| Crystal | Symmetry | Method | Result |
|---|---|---|---|
| kotulskite (PdTe) | P63/mmc | r2SCAN-L | volume of the unit cell 88.45 Å³; number of atoms in the cell 4 |
| YAuZn intermetallic | Pnma | HSE06 | volume of the unit cell (Z = 4) 247.3 Å³ |